Compound	Symmetry	Theory	Result
YAgIn	P6_3/mmc	r²SCAN	cell volume V (6 atoms) 140.9 Å³
WZ InP	-	SCAN	cell volume V 101.7 Å³; number of atoms in the cell 4; volume per atom 25.43 Å³
V6Pd3Ni2Ag	C2/m	r²SCAN	cell volume V (Z = 2) 319.6 Å³
BaGe2	P6/mmm	rev-vdW-DF2	cell volume V 87.05 Å³; number of atoms in the cell 3
MoFe14Ga	Cmmm	r²SCAN	cell volume V (32 atoms) 385.9 Å³; volume per atom 12.06 Å³
NbBTe	R-3m	SCAN+rVV10	cell volume V (hexagonal axes, Z = 6) 303.4 Å³; volume per atom 16.85 Å³
LuMoF5	P4/m	r²SCAN+U	cell volume V 148.6 Å³; number of atoms in the cell 7; volume per atom 21.23 Å³
SiS2	R3	r²SCAN	cell volume V (hexagonal axes) 666.1 Å³; number of atoms in the cell 27